Calculated properties

We ran r2SCAN on orthorhombic InGa3P2Sb2 in Cmm2 (uniaxially strained by +1.5% along [100]) and found that its longest distance from Sb to its first shell of neighbours is 2.746 Å and its mean transverse strain is -0.350 %.